We ran r2SCAN on the (110) face of ZrAuIn (F-43m) (6.8 Å thick film) and found that its surface energy is 1.76 J/m2.

When C9H7Bi3 (P-1) is calculated with LDA (remark: doubtful: it includes the strain energy of another functional's geometry), the formation energy is 0.45 eV/atom.

When GaP (R-3m) (+3% shear strain between [11-20] and [1-100]) is calculated with GFN1-xTB (tight binding), the energy relative to the unstrained cell is 1.988 meV/atom and the shear stress is 0.922 GPa.

We ran r2SCAN on TiGeO4 (Cmmm) and found that its mean Bader basin volume (Ti) is 6.7 Å³, its mean Bader basin volume (Ge) is 6.1 Å³ and its mean Bader basin volume (O) is 11.6 Å³.

When Cu3AuGe (Cmcm) is calculated with r2SCAN, the states at Fermi level with spin-orbit coupling is 0.27 per eV per atom.

When SmAuSb2 (P4/nmm) is calculated with r2SCAN, the root mean square Fermi speed is 0.79 ×10⁶ m/s, the coupling weighted logarithmic mean phonon energy is 9.3 meV, the coupling weighted root mean square phonon energy is 12 meV, the lambda times mean square phonon energy is 66 meV², the phonon energy below which half of lambda lies is 11 meV and the highest phonon energy is 19 meV.

We ran HSEsol on LiBaInP2 (Pmc21) and found that its calculated band gap is 1.21 eV.

When Mn2Au6Ga (P42/mnm) is calculated with r2SCAN, the magnetisation is 0.68 T and the spin polarisation at Fermi level is -25 %.

We ran r²SCAN+D3(BJ) on HfMoTiN3 (P-3m1) and found that its calculated band gap is 0.00 eV.

We ran r²SCAN+rVV10 on BiScSe3 (P21/m) (remark: without LO-TO splitting) and found that its highest zone-center phonon frequency is 276 cm-1.

When a Sb atom occupying a Ge lattice site (SbGe) in Ba2GeTe2Se2 (P21/m) is calculated with r²SCAN+rVV10 with HSE06 band edges, the transition level above valence band (+1/0) is 0.48 eV, the transition level below conduction band (+1/0) is 1.07 eV, the transition level above valence band (0/-1) is 0.80 eV and the transition level below conduction band (0/-1) is 0.75 eV.

When tetragonal MoO2(001) on top of fcc Cu(100) is calculated with r²SCAN+rVV10, the work of separation is 1.79 J/m², the shortest distance across is 1.97 Å and the contact potential is -0.05 eV.